Computed values

* PbSc2O4 (space group Pnma): HSE06, on the structure from B3LYP, of the electrons alone, at long wavelengths refractive index n (HSE06) 2.279, HSE06 birefringence 0.108